With r2SCAN+U shifted to the HSE06 gap, we obtain for KCoP₃O₉ [P-6c2] a refractive index extrapolated to infinite wavelength of 1.58, an ε_inf of 2.49, a real part of the complex refractive index at 589 nm of 1.59, a Δn(λ → ∞) of 0.027, a Δn(589 nm) of 0.029 and an Abbe's number of 75.
Calculations on C₃₆H₂₆Br₂N₂O₈ [P-1] with r2SCAN+rVV10 yield a calculated direct band gap of 2.17 eV.
With r2SCAN, we obtain for Fe₂GaAs₂ [Pm] a maximum atomic magnetic moment μ_max of 2.83 Bohr magnetons, a μ_0M of 0.00 T, an abs(P(E_F)) of 0.00 % and a min(E_non-FM) − E_FM of -16 meV per magnetic atom.
Calculations on Mg2CoGe [P63/mmc] with r2SCAN yield a L* (CIELAB colour) of 74, a redness (a*) of 8, a CIE b* of 2 and a chroma C* of 8.
With r2SCAN+U+rVV10 and HSE06, we obtain for Mn₃VSe₄ [P-43m] a maximum longitudinal piezoelectric coefficient e_33* of 0.13 C/m2, a largest longitudinal piezoelectric charge coefficient of 4.7 pC/N, a largest piezoelectric shear constant d of 10.2 pC/N, an absolute value of the hydrostatic piezoelectric modulus d_h of 0.8 pC/N, a maximum longitudinal g coefficient of 64.1 mV m/N and a highest thickness coupling coefficient k_t² of 0.5 %.
With r2SCAN+rVV10 with HSE06 band edges, we obtain for the monoclinic GdTaO₄(11-1)/monoclinic TaON(111) heterojunction (remark: 4f levels left out) a barrier height for holes going from GdTaO₄ to TaON of -1.50 eV and a barrier height for electrons going from TaON to GdTaO₄ of 1.02 eV.
Calculations on holes in Cd₂SnGeP₄ [I-4] with HSE06+SOC yield a largest ratio of power factor to scattering time at 300 K of 12 ×10¹⁰ W/(m K² s), a largest ratio of power factor to scattering time at 600 K of 37 ×10¹⁰ W/(m K² s) and a largest ratio of power factor to scattering time at 900 K of 65 ×10¹⁰ W/(m K² s).
With r2SCAN, we obtain for Sr3Rh2O7 [Ccce] a transparency bandwidth above the lowest plasmon energy of 0.48 eV, a bandwidth of hyperbolic dispersion of 0.11 eV, a CIE 1976 a,b chroma of 22, a color coordinate L* of 65, a CIE a* of -5 and a b* (yellowness/blueness) of 21.
With r2SCAN, we obtain for Ca₃La₂Ru₂ [C2/m] a shear modulus of 16.2 GPa, an E-modulus of 41.2 GPa, a Poisson's ratio ν of 0.28, a density ρ of 4.73 g/cm3, a hydrostatic bulk modulus of 29.4 GPa and a universal anisotropic index of 0.41.
With HSE06, we obtain for InAl₄PAs₄ [R3m] (under uniaxial strain of +0.75% in the [0001] direction) a calculated direct gap E_g,dir of 1.833 eV.
With r2SCAN, we obtain for CaGe(SO₄)₃ [R3c] a m* of holes parallel to the (001) plane of 19 mₑ and a c-axis hole mass m_h,c of 5.3 mₑ.
Calculations on SrSnO₂ [Pmmn] with r2SCAN+SOC yield a valence-band spin splitting Δ_v of 0.00 meV, a linear-in-k valence-band spin-splitting parameter of 0.00 eV Å, a conduction-electron spin splitting of 0.00 meV and a coefficient α of the linear-in-k spin splitting in the conduction band of 0.00 eV Å.
Calculations on VPS4 [C2/m] with r2SCAN+rVV10 and HSE06 (remark: has imaginary modes) yield an ε_inf of 6.22, an optical refractive index of 2.49, a double refraction of 0.732, a below-gap reflectance of 0.183, an α_e of 18.7 Å³ per formula unit and an ω_LO,max of 606 cm⁻¹.
Calculations on Ir₂Pt [P-3m1] with r2SCAN yield a mean atomic volume of 14.6 Å3/atom.
With r2SCAN, we obtain for RbTh₂(PO₄)₃ [C2/c] a shear modulus of 48.5 GPa, an E-modulus of 125 GPa, a Poisson's ratio ν of 0.28, a density ρ of 5.64 g/cm3, a hydrostatic bulk modulus of 94.4 GPa and a universal anisotropic index of 0.39. In the lab, RbTh2(PO4)3 (monoclinic, Cc) shows a density of 5.804 g/cm³ (X-ray diffraction).
Calculations on B3AlN3Sb [Pm] with HSE06 yield a near-Fermi-level density of states (DOS, window half-width ≈ 0.2 eV) of 0.106 states/eV per atom.
Calculations on La substituting for Y in YRh2PtB [P2/m] (1 in 6) with r2SCAN+SOC (remark: doubtful: it includes the strain energy of another functional's geometry) yield a ΔE_sub of 0.57 eV.
Calculations on the cubic LaRu₂(111)/hexagonal Mg(0001) interface with r2SCAN+rVV10 yield a work of separation of 1.50 J/m2, a shortest film–substrate distance of 2.93 angstrom and a contact potential difference of -1.04 eV.
Calculations on SrV(PO₄)₂ [C2/m] with r2SCAN+U yield an average QTAIM atomic volume of Sr of 17.6 Å3, an average QTAIM atomic volume of V of 6.8 Å3, an average QTAIM atomic volume of P of 2.8 Å3 and an average QTAIM atomic volume of O of 15.1 Å3.
With r2SCAN+rVV10 with HSE06 band edges, we obtain for the point defect V_S in Ag₂CdSnSe₃S [Cm] (remark: further charges may be stable) a zero-phonon line for hole capture in charge state +1 of 0.50 eV, a structural relaxation energy after a defect of charge +1 captures a hole of 0.17 eV, a mean phonon energy ħω for hole capture at q = +1 of 14 meV, a lower-bound estimate of the Huang–Rhys parameter S for hole trapping in charge state +1 of 12.2, a classical energy barrier for hole capture by multiphonon emission at charge +1 of 0.16 eV and a free-to-bound emission peak (radiative hole capture, initial q = +1) of 0.33 eV.
Calculations on TaCr₃Pt₁₂ [P4/mmm] with r2SCAN yield a calculated E_g of 0.00 eV.
Calculations on epsilon-GaTe [P-6m2] with r2SCAN+rVV10 yield a mean Bader effective charge Q_B of Ga of 0.49 e and a mean Bader effective charge Q_B of Te of -0.49 e.
Calculations on Ba₃Sn₄Bi [I4/mcm] with r2SCAN yield a L* (CIELAB colour) of 73, a redness (a*) of 1, a CIE b* of 1 and a chroma C* of 1.
With r2SCAN+U, we obtain for NiV(BO₃)₂ [P-1] an EFG V_zz (Ni) of -1.27 ×10²¹ V/m², an EFG asymmetry parameter η at the Ni site of 0.27, a magnitude of e²qQ/h at the Ni site of 4.97 MHz, a highest NQR transition frequency for Ni of 2.52 MHz, an EFG V_zz (V) of 9.46 ×10²¹ V/m² and an EFG asymmetry parameter η at the V site of 0.35.
With r2SCAN, we obtain for Zr6NiPb2 [P-62m] a reflectance at a wavelength of 450 nm of 44 %, a reflectance at a wavelength of 550 nm of 49 %, a reflectance at a wavelength of 633 nm of 49 % and a reflectance at a wavelength of 650 nm of 50 %.
With r2SCAN, we obtain for Hf2Ir3Zn2 [C2/m] a calculated E_g of 0.00 eV.
Calculations on Pt₃Au₂ [P-3m1] with PET-OMAD-S (machine-learned potential) yield a ΔH_f of 0.05 eV/atom.
Calculations on a (110) slab of Fr₂NbBr₆ [Fm-3m] (15.2 Å thick film) with HSE06 yield a calculated E_g of 0.00 eV.
Calculations on a (101) slab of BaCu₂O₃ [Cmmm] (terminated by BaCu₂O₃ over BaCu₂O₃, from the bulk band edges) with r2SCAN yield a surface EA of 3.07 eV.
Calculations on GaSe₂ [P-1] with r2SCAN+rVV10 shifted to the HSE06 gap yield a refractive index extrapolated to infinite wavelength of 2.64, an ε_inf of 6.98, a real part of the complex refractive index at 589 nm of 2.85, a Δn(λ → ∞) of 0.371, a Δn(589 nm) of 0.571 and a photon energy at which the direct absorption coefficient reaches 1 μm⁻¹ of 1.53 eV.
Calculations on Mn₄Ir₇Ge₆ [Im-3m] with r2SCAN yield a bulk modulus B of 193 GPa.
With r2SCAN, we obtain for melt-quenched amorphous 52TiO₂–48SiO₂ (mol%) (remark: a learned potential made the glass) a static dielectric constant of 10.0.